First-principles data

C10H11Br2CuNO5S (P-1, #2) | r²SCAN+rVV10 | cell volume per atom: 11 Å3/atom